Computed values

Within r2SCAN, CeFeSi-type GdTiGe is found to have an E_above_hull of 6 meV/atom, an E_coh of 4.99 eV/atom, a DOS at EF of 0.34 per eV per atom, a bare electronic specific heat coefficient γ of 2.40 mJ/(mol K²) and a density of 7.17 g/cm^3.
Within r2SCAN, CaZrTaIr2 (I-4m2) is found to have an E_above_hull of 10 meV/atom, an E_coh of 6.68 eV/atom, a DOS at EF of 0.54 per eV per atom, a bare electronic specific heat coefficient γ of 6.35 mJ/(mol K²), a density of 10.82 g/cm^3 and a spin-orbit-corrected formation energy per atom of -0.691 eV/atom.
Ca2Pd6Sb3 (P-62m) was studied in r2SCAN, where its E_above_hull equals 67 meV/atom, its E_coh equals 3.99 eV/atom, its DOS at EF equals 0.27 per eV per atom, its bare electronic specific heat coefficient γ equals 6.9 mJ/(mol K²), its density equals 7.81 g/cm^3 and its spin-orbit-corrected formation energy per atom equals -0.675 eV/atom.
La5Pt2Ag (I4/mcm) was studied in r2SCAN, where its E_above_hull equals 36 meV/atom, its E_coh equals 4.96 eV/atom, its DOS at EF equals 0.97 per eV per atom, its bare electronic specific heat coefficient γ equals 18.32 mJ/(mol K²), its density equals 8.45 g/cm^3 and its spin-orbit-corrected formation energy per atom equals -0.716 eV/atom.
Within r2SCAN, Hf2ZnC (R-3m) is found to have an E_above_hull of 57 meV/atom, an E_coh of 6.10 eV/atom, a DOS at EF of 0.44 per eV per atom, a bare electronic specific heat coefficient γ of 4.12 mJ/(mol K²), a density of 11.27 g/cm^3 and a spin-orbit-corrected formation energy per atom of -0.651 eV/atom.
Within r2SCAN, Ni14ZnIn (Amm2) is found to have an E_above_hull of 91 meV/atom, an E_coh of 4.28 eV/atom, a DOS at EF of 1.11 per eV per atom, a bare electronic specific heat coefficient γ of 41.6 mJ/(mol K²) and a density of 9.25 g/cm^3.
Within r2SCAN, Fe3Zn2 (P-1) is found to have an E_above_hull of 43 meV/atom, an E_coh of 3.36 eV/atom, a DOS at EF of 0.43 per eV per atom, a bare electronic specific heat coefficient γ of 5.05 mJ/(mol K²) and a density of 7.93 g/cm^3.
Within r2SCAN, ZrPd5 (C2/m) is found to have an E_above_hull of 18 meV/atom, an E_coh of 4.96 eV/atom, a DOS at EF of 0.38 per eV per atom, a bare electronic specific heat coefficient γ of 5.34 mJ/(mol K²) and a density of 10.99 g/cm^3.
NbCuGa (Amm2) was studied in r2SCAN, where its E_above_hull equals 51 meV/atom, its E_coh equals 4.66 eV/atom, its DOS at EF equals 0.36 per eV per atom, its bare electronic specific heat coefficient γ equals 2.55 mJ/(mol K²) and its density equals 8.72 g/cm^3.
ZrMnRh2 (P4/mmm) was studied in r2SCAN, where its E_above_hull equals 0.0 meV/atom, its E_coh equals 5.72 eV/atom, its DOS at EF equals 0.27 per eV per atom, its bare electronic specific heat coefficient γ equals 2.56 mJ/(mol K²) and its density equals 9.26 g/cm^3.
HfPt12Sn3 (P4/mmm) was studied in r2SCAN, where its E_above_hull equals 0.0 meV/atom, its E_coh equals 5.86 eV/atom, its DOS at EF equals 0.26 per eV per atom, its bare electronic specific heat coefficient γ equals 9.9 mJ/(mol K²), its density equals 18.36 g/cm^3 and its spin-orbit-corrected formation energy per atom equals -0.551 eV/atom.
Within r2SCAN+rVV10, Tb6FeSb2 (P-62m) is found to have an E_above_hull of 26 meV/atom, a DOS at EF of 0.74 per eV per atom, a bare electronic specific heat coefficient γ of 15.66 mJ/(mol K²), a density of 8.57 g/cm^3, a net non-4f magnetic moment of 0.50 μB per formula unit and a spin-orbit-corrected formation energy per atom of -0.654 eV/atom.
Within r2SCAN+rVV10, InGaBi (I4mm) is found to have an E_above_hull of 160 meV/atom, an E_coh of 2.61 eV/atom, a DOS at EF of 0.48 per eV per atom, a bare electronic specific heat coefficient γ of 3.42 mJ/(mol K²), a density of 8.60 g/cm^3 and a spin-orbit-corrected formation energy per atom of 0.141 eV/atom.
Sr2ScNi3As4 (P-4m2) was studied in r2SCAN, where its E_above_hull equals 93 meV/atom, its E_coh equals 4.17 eV/atom, its DOS at EF equals 0.40 per eV per atom, its bare electronic specific heat coefficient γ equals 9.4 mJ/(mol K²) and its density equals 6.16 g/cm^3.
Within r2SCAN, Th3Ir2Ge4 (C2/m) is found to have an E_above_hull of 0.0 meV/atom, an E_coh of 6.23 eV/atom, a DOS at EF of 0.33 per eV per atom, a bare electronic specific heat coefficient γ of 7.11 mJ/(mol K²), a density of 11.58 g/cm^3 and a spin-orbit-corrected formation energy per atom of -0.948 eV/atom.
La3RhC4 (C2/m) was studied in r2SCAN, where its E_above_hull equals 34 meV/atom, its E_coh equals 6.37 eV/atom, its DOS at EF equals 0.23 per eV per atom, its bare electronic specific heat coefficient γ equals 4.24 mJ/(mol K²) and its density equals 6.61 g/cm^3.
Within r2SCAN, Au3Ge2 (P-1) is found to have an E_above_hull of 115 meV/atom, an E_coh of 3.49 eV/atom, a DOS at EF of 0.30 per eV per atom, a bare electronic specific heat coefficient γ of 3.55 mJ/(mol K²), a density of 12.9 g/cm^3 and a spin-orbit-corrected formation energy per atom of 0.110 eV/atom.
LaIr2GaSn (P4/nmm) was studied in r2SCAN, where its E_above_hull equals 44 meV/atom, its E_coh equals 5.57 eV/atom, its DOS at EF equals 0.67 per eV per atom, its bare electronic specific heat coefficient γ equals 7.90 mJ/(mol K²), its density equals 11.53 g/cm^3 and its spin-orbit-corrected formation energy per atom equals -0.703 eV/atom.
Within r2SCAN, Cr2FeIr9 (P4/mmm) is found to have an E_above_hull of 18 meV/atom, an E_coh of 6.50 eV/atom, a DOS at EF of 0.74 per eV per atom, a bare electronic specific heat coefficient γ of 21.0 mJ/(mol K²), a density of 18.99 g/cm^3 and a spin-orbit-corrected formation energy per atom of -0.191 eV/atom.
Within r2SCAN, Zr6InGa (Pm-3) is found to have an E_above_hull of 52 meV/atom, an E_coh of 5.22 eV/atom, a DOS at EF of 1.07 per eV per atom, a bare electronic specific heat coefficient γ of 20.16 mJ/(mol K²) and a density of 7.02 g/cm^3.
Within r2SCAN, Ti4Mn2Ga5 (P2/m) is found to have an E_above_hull of 120 meV/atom, an E_coh of 3.91 eV/atom, a DOS at EF of 0.53 per eV per atom, a bare electronic specific heat coefficient γ of 13.6 mJ/(mol K²) and a density of 6.30 g/cm^3.
Sc3Rh4Bi (R-3m) was studied in r2SCAN, where its E_above_hull equals 41 meV/atom, its E_coh equals 5.36 eV/atom, its DOS at EF equals 0.45 per eV per atom, its bare electronic specific heat coefficient γ equals 8.48 mJ/(mol K²), its density equals 9.17 g/cm^3 and its spin-orbit-corrected formation energy per atom equals -0.817 eV/atom.
SrLaSn6 (P4/mmm) was studied in r2SCAN, where its E_above_hull equals 39 meV/atom, its E_coh equals 3.63 eV/atom, its DOS at EF equals 0.49 per eV per atom, its bare electronic specific heat coefficient γ equals 9.20 mJ/(mol K²), its density equals 6.96 g/cm^3 and its spin-orbit-corrected formation energy per atom equals -0.468 eV/atom.
Within r2SCAN, La2IrPt3Al4 (P-4m2) is found to have an E_above_hull of 9 meV/atom, an E_coh of 5.79 eV/atom, a DOS at EF of 0.69 per eV per atom, a bare electronic specific heat coefficient γ of 16.3 mJ/(mol K²), a density of 10.04 g/cm^3 and a spin-orbit-corrected formation energy per atom of -1.145 eV/atom.